First-principles data

HSE06 run on cubic AuPbBi in F-43m (remark: doubtful: the k-mesh, or the interpolation on it, may be too coarse) finished: mean magnitude of the group velocity on the Fermi surface = 8.949 10⁵ m/s
HSE06 run on tetragonal CdZn2Ga in P4/mmm, cell parameters taken from AuZn2Ga (remark: doubtful) finished: mean magnitude of the group velocity on the Fermi surface = 13.77 10⁵ m/s
HSE06 run on orthorhombic NbGa in Cmcm, (010) biaxial strain, ε = -0.5% finished: mean magnitude of the group velocity on the Fermi surface = 4.803 10⁵ m/s, energy relative to the unstrained structure = 0.872 meV atom⁻¹, average in-plane normal stress (+ tensile, − compressive) = -1.716 GPa
HSE06 run on orthorhombic ScCoC2 in Amm2 (remark: doubtful) finished: mean magnitude of the group velocity on the Fermi surface = 2.798 10⁵ m/s
LDA run on NiAs-type ScTe, (11-20) biaxial strain, ε = -1% (remark: doubtful) finished: mean magnitude of the group velocity on the Fermi surface = 3.173 10⁵ m/s